First-principles data

crystal, space group, theory, remark, result
monoclinic yttrium iridium oxide YIrO4, #14, r2SCAN+rVV10, -, volume of the unit cell 288.0 Å³; number of formula units Z 4
hexagonal neodymium nickel boride Nd3Ni13B2, #191, DFT-r2SCAN, -, volume of the unit cell 233.6 Å³; number of formula units Z 1
orthorhombic Mn-Ru-Zn compound MnRuZn4, #71, DFT-HSE06, not the ground state, volume of the unit cell 170.5 Å³; number of formula units Z 2; volume per atom 14.21 Å³
NaScO2, I41/amd, DFT-PBEsol, -, volume of the unit cell (Z = 4) 179.9 Å³
monoclinic ZnW2O2S5, #5, r2SCAN+D4, -, volume of the unit cell (20 atoms) 486.0 Å³; volume per atom 24.30 Å³
cubic Ag-Cd compound AgCd, #221, DFT-r2SCAN, -, volume of the unit cell (Z = 1) 37.51 Å³
orthorhombic Pu-Pt compound PuPt, #63, MACE-MPA-0 (machine-learned potential), -, volume of the unit cell 182.5 Å³; number of formula units Z 4; volume per atom 22.81 Å³
tetragonal AgLiCdSiS4, #82, DFT-r2SCAN, -, volume of the unit cell (Z = 2) 341.5 Å³
NaMgHBr2, P2/m, SevenNet-0+D3(BJ) (machine-learned potential), -, volume of the unit cell 101.1 Å³; number of formula units Z 1
monoclinic nickel zirconium sulfide NiZr2S4, #8, DFT-r2SCAN, -, volume of the unit cell (Z = 2) 271.0 Å³
trigonal In3P2As, #164, DFT-PBEsol, -, volume of the unit cell (Z = 1) 126.6 Å³
trigonal PbSi3C2Ge2, #156, MACE-MPA-0 (machine-learned potential), -, volume of the unit cell (8 atoms) 133.3 Å³; volume per atom 16.67 Å³
tetragonal Hf-Zr-Au compound HfZrAu2, #99, DFT-r2SCAN, -, volume of the unit cell 78.40 Å³; number of formula units Z 1
rhombohedral BiSbO3, #160, DFT-PBE, -, "volume of the unit cell (hexagonal axes, 60 atoms) 1136 Å³; volume per atom 18.93 Å³"
monoclinic sodium copper manganese selenide NaCuMnSe2, #8, DFT-r2SCAN, -, volume of the unit cell 207.2 Å³; number of formula units Z 2
orthorhombic Al2In2AsSb3, #38, DFT-r2SCAN, -, volume of the unit cell 486.9 Å³; number of formula units Z 2
NiIr7, Fm-3m, DFT (LDA), doubtful, volume of the unit cell 436.0 Å³; number of formula units Z 4; volume per atom 13.62 Å³
rhombohedral Sc-Os-Co compound Sc2Os3Co, #166, DFT-PBEsol, -, "volume of the unit cell (hexagonal axes, Z = 3) 278.3 Å³"
K2S3, Pnma, DFT-PBEsol, -, volume of the unit cell (20 atoms) 527.3 Å³; volume per atom 26.36 Å³
orthorhombic sodium cadmium arsenide NaCdAs, #62, DFT-PBEsol, -, volume of the unit cell 267.5 Å³; number of formula units Z 4; volume per atom 22.29 Å³
LaPdSi, P63/mmc, DFT-r2SCAN, -, volume of the unit cell 135.3 Å³; number of atoms in the cell 6; volume per atom 22.55 Å³
tetragonal niobium cobalt antimonide Nb4Co5Sb5, #82, DFT-PBE, -, volume of the unit cell (Z = 2) 518.8 Å³; volume per atom 18.53 Å³
La3Al4Si4, Immm, DFT-r2SCAN, -, volume of the unit cell 470.4 Å³; number of atoms in the cell 22
MgAl2Ge2, P-3m1, DFT-r2SCAN, -, volume of the unit cell (Z = 1) 98.25 Å³; volume per atom 19.65 Å³
trigonal barium lead fluoride BaPb2F6, #164, r2SCAN+U, -, volume of the unit cell 163.1 Å³; number of formula units Z 1; volume per atom 18.12 Å³
RbK2TiCl6, R-3, PET-OMat-S (machine-learned potential), -, volume of the unit cell (hexagonal axes) 970.3 Å³; number of formula units Z 3; volume per atom 32.34 Å³
tetragonal cesium gold lutetium iodide Cs2AuLuI6, #123, DFT-PBE, -, volume of the unit cell (10 atoms) 469.7 Å³
tetragonal Ru-Ni compound RuNi, #123, PW91, -, volume of the unit cell 24.76 Å³; number of atoms in the cell 2; volume per atom 12.38 Å³
Dy3S2, R-3m, DFT-r2SCAN, -, volume of the unit cell (hexagonal axes) 356.8 Å³; number of atoms in the cell 15; volume per atom 23.79 Å³
hexagonal Sr-Al-Sn compound SrAlSn, #194, DFT-r2SCAN, -, volume of the unit cell (Z = 4) 345.6 Å³
SrAg2Ga, R-3m, DFT-r2SCAN, -, "volume of the unit cell (hexagonal axes, 12 atoms) 292.9 Å³; volume per atom 24.41 Å³"
Mn2PCl, P4mm, r2SCAN+rVV10, -, volume of the unit cell 80.64 Å³; number of formula units Z 1